DFT results

orthorhombic Ag₇Ga (Pmmm, No. 47) was studied in r²SCAN, where its formation enthalpy equals 0.0 eV/atom.
Within r²SCAN, orthorhombic Ca₃MgSn₂ (Ibam, No. 72) is found to have a √⟨u_a²⟩ of Sn at 298 K of 0.114 Å, a Sn rms displacement from equilibrium along b, ⟨u_b²⟩^(1/2), at 298 K of 0.102 Å and an rms displacement of Sn along c at 298 K of 0.107 Å.
Within r2SCAN+rVV10, the TbHg (110) (Pm3̄m)/Sr₂PdO₃ (001) (Immm) interface (remark: this method failed a lab check: work of separation) is found to have a work of interfacial separation of 1.67 J/m^2.
Within r²SCAN, a (101̄1) slab of trigonal MgNiTe₂ (P3̄m1, No. 164) is found to have an electron work function of 5.1 eV.